Calculated properties

formula	space group	theory	cell volume (15 atoms) [Å³]	volume per atom [Å³]
magnesium hexafluoroantimonate (MgSb₂F₁₂)	P-1	rVV10	201.0	13.40